crystal	space group	method	remark	result
silicon-boron-carbon-nitrogen glass (24 at.% Si, 10 at.% B, 52 at.% C and 14 at.% N, mass density 2.998 g cm⁻³)	-	r2SCAN+rVV10	a learned potential made the glass	elastic modulus 344 GPa; average coordination number 3.65; mean bond length ⟨d⟩ 1.685 Å; formation energy E_f 0.0665 eV/atom; hydrostatic pressure 8.5 GPa
a-Si0.318C0.682:H (34 at.% H, ρ = 2.309 g/cm³)	-	r2SCAN+rVV10	a learned potential made the glass	elastic modulus 186 GPa; mean bond length ⟨d⟩ 1.800 Å; formation energy E_f 0.137 eV/atom; hydrostatic pressure 3.8 GPa
Si0.63N0.19H0.1O0.08 glass (mass density 2.493 g cm⁻³)	-	r2SCAN+rVV10	a learned potential made the glass	elastic modulus 124.544 GPa; mean bond length ⟨d⟩ 2.056 Å; formation energy E_f -0.507 eV/atom; hydrostatic pressure 1.739 GPa
Si7N3 glass (mass density 2.581 g cm⁻³)	-	r2SCAN+rVV10	a learned potential made the glass	elastic modulus 159.605 GPa; average coordination number 3.700; mean bond length ⟨d⟩ 2.073 Å; formation energy E_f -0.363 eV/atom; hydrostatic pressure -1.758 GPa
SiH glass (atomic ratio Si:H = 73:27, mass density 1.914 g cm⁻³)	-	r2SCAN+rVV10	a learned potential made the glass	elastic modulus 63.033 GPa; average coordination number 3.993; mean bond length ⟨d⟩ 2.350 Å; formation energy E_f 0.211 eV/atom; hydrostatic pressure 0.544 GPa
silicon-carbon glass (14 at.% Si and 86 at.% C, mass density 2.737 g cm⁻³)	-	r2SCAN+rVV10	a learned potential made the glass	elastic modulus 317.655 GPa; average coordination number 3.410; mean bond length ⟨d⟩ 1.600 Å; formation energy E_f 0.563 eV/atom; hydrostatic pressure 7.531 GPa
BiZn4Sb7O16	Pm	r2SCAN+rVV10	-	Young's modulus E 38 GPa
ZrCrB	P4/nmm	DFT-r2SCAN	-	Young's modulus E 234 GPa; Poisson's ratio (μ) 0.28; calculated density 6.64 g/cm^3; hydrostatic bulk modulus 175 GPa
CH glass (atomic ratio C:H = 52:48, mass density 1.693 g cm⁻³)	-	r2SCAN+rVV10	a learned potential made the glass	elastic modulus 96.185 GPa; average coordination number 3.470; mean bond length ⟨d⟩ 1.490 Å; formation energy E_f 0.097 eV/atom; hydrostatic pressure 5.448 GPa
Li5Sr2Mg2O2F9	P4mm	DFT-r2SCAN	-	Young's modulus E 130 GPa
SiBNH glass (atomic ratio Si:B:N:H = 13:62:14:11, mass density 2.615 g cm⁻³)	-	r2SCAN+rVV10	a learned potential made the glass	elastic modulus 308.429 GPa; average coordination number 5.078; mean bond length ⟨d⟩ 1.787 Å; formation energy E_f -0.038 eV/atom; hydrostatic pressure 6.919 GPa
amorphous Si76N24 at 2.615 g/cm³	-	r2SCAN+rVV10	a learned potential made the glass	elastic modulus 152.523 GPa; average coordination number 3.757; mean bond length ⟨d⟩ 2.114 Å; formation energy E_f -0.219 eV/atom; hydrostatic pressure 2.133 GPa